First-principles data

formula  symmetry  theory  result
ScTiZnAl  I-4m2, tetragonal  r²SCAN  resistivity times mean free path along worst axis 48.4 ×10⁻¹⁶ Ω m²
CsYO2  R-3m, rhombohedral  SG4  electron effective mass 0.46 m_e